Computed values

| Compound | Space group | Case | Functional | Result | experiment |
|---|---|---|---|---|---|
| SrAuIn2Ge | I4mm | +0.5% uniaxial strain along [110] | GGA-PBEsol | lowest optical phonon frequency at Γ (imaginary shown as negative) 52.21 cm-1 | - |
| HgNi | Pm-3m, no. 221 | (001) plane strained biaxially by -1.5% | PET-MAD-S 1.6 (machine-learned potential) | lowest optical phonon frequency at Γ (imaginary shown as negative) 172.2 cm-1 | - |
| Pb2LaS3 | P-3m1, no. 164 | - | PET-OMat-S (machine-learned potential) | lowest optical phonon frequency at Γ (imaginary shown as negative) 31.26 cm-1 | - |
| MgY3O | Pm-3m, no. 221 | - | DFT-LDA | lowest optical phonon frequency at Γ (imaginary shown as negative) 129.9 cm-1 | - |
| ordered LiNbSe1.5Te0.5 | P3m1, no. 156 | - | HSE | lowest optical phonon frequency at Γ (imaginary shown as negative) 40.93 cm-1 | - |
| ZnCd4SSe4 | Imm2 | +3% shear strain between [100] and [010] | HSE | lowest optical phonon frequency at Γ (imaginary shown as negative) 36.85 cm-1 | - |
| Ga5PAs4 | I-4m2 | - | PET-OMAD-S (machine-learned potential) | lowest optical phonon frequency at Γ (imaginary shown as negative) 57.48 cm-1; directionally averaged lattice thermal conductivity κ_L at room temperature 23.27 W/(m K); phonon thermal conductivity perpendicular to the c-axis at room temperature 26.25 W/(m K); mean κ_lat of the monoisotopic crystal at room temperature 23.60 W/(m K) | GaP0.2As0.8 (alloy, F-43m): thermal conductivity 0.2 W/(cm K) (polycrystal, 273 K, Te-, Se- or Si-doped, n = 2-4e18 cm-3) |
| GeP2 | Pa-3, no. 205 | - | GGA-PBEsol | lowest optical phonon frequency at Γ (imaginary shown as negative) 85.59 cm-1 | - |